Computed values

PBEsol run on Lu2C3N6 (space group No. 12) finished: unit-cell volume (22 atoms) = 259.7 Å³, volume per atom = 11.80 Å³
EAM (force field) run on FeNi6 (space group No. 148) finished: cell volume V (hexagonal axes, Z = 3) = 223.7 Å³, volume per atom = 10.65 Å³
PET-MAD-S 1.6 (machine-learned potential) run on Mo2WO9 (space group No. 164) finished: cell volume = 163.7 Å³, number of formula units Z = 1
SevenNet-l3i5 (machine-learned potential) run on AlGa (space group No. 187) finished: unit cell volume = 35.52 Å³, number of atoms in the cell = 2
PBEsol run on Cs2Li4LaAcAs4 (space group No. 12) finished: volume of the conventional unit cell (24 atoms) = 651.6 Å³, volume per atom = 27.15 Å³
r2SCAN run on Hf2Ga2C (space group P-3m1) finished: conventional cell volume (5 atoms) = 80.80 Å³
r2SCAN run on ZrAu2Zn (space group Pmmn) finished: unit cell volume (Z = 2) = 142.1 Å³
PBEsol run on InGaAl2P4 (space group No. 160) finished: unit cell volume (hexagonal axes, 24 atoms) = 517.1 Å³, volume per atom = 21.55 Å³
r²SCAN+D3(BJ) run on ZrTaNb4W2S16 (space group Amm2) finished: unit cell volume (48 atoms) = 934.3 Å³
PBEsol run on SiPb (space group No. 186) finished: unit cell volume = 123.8 Å³, number of atoms in the cell = 4
RPBE run on α-manganese arsenide finished: volume of the unit cell = 68.00 Å³, number of formula units Z = 2, volume per atom = 17.00 Å³
rVV10 run on UNi4Al (space group No. 216) finished: unit cell volume = 332.8 Å³, number of formula units Z = 4
r2SCAN run on Sc2Fe3Ru (space group P63/mmc) finished: unit cell volume = 181.6 Å³, number of atoms in the cell = 12
MACE-MPA-0 (machine-learned potential) run on MnSe (manganese selenide) (space group No. 166) finished: volume of the conventional unit cell (hexagonal axes) = 120.5 Å³, number of atoms in the cell = 6
r²SCAN+rVV10 run on Pb3Be2S5 (space group No. 160) finished: cell volume (hexagonal axes, 30 atoms) = 660.2 Å³
MACE-MPA-0+D3(BJ) (machine-learned potential) run on Au2GeO3 (space group No. 9) finished: unit cell volume (Z = 4) = 369.2 Å³
PET-OMat-S (machine-learned potential) run on Nb2HfO6 (space group No. 136) finished: conventional cell volume = 224.7 Å³, number of formula units Z = 2
r²SCAN-L run on zinc-blende gallium antimonide (space group No. 216) finished: volume of the unit cell = 232.7 Å³, number of formula units Z = 4
r2SCAN run on Mn2Ru3Al4 (space group No. 164) finished: volume of the conventional unit cell (9 atoms) = 122.5 Å³
PBE run on HfSnO4 (space group No. 115) finished: unit cell volume = 69.87 Å³, number of atoms in the cell = 6
PBEsol run on double perovskite strontium aluminum tantalate finished: cell volume = 469.6 Å³, number of atoms in the cell = 40
r2SCAN run on Rb3PbBi3 (space group No. 8) finished: cell volume (Z = 2) = 630.1 Å³, volume per atom = 45.01 Å³
HSEsol run on Mg7Cd8BeSe8S8 (space group No. 8) finished: conventional cell volume = 1565 Å³, number of formula units Z = 2
r2SCAN run on ZnGaAsS (space group No. 160) finished: unit cell volume (hexagonal axes) = 255.2 Å³, number of atoms in the cell = 12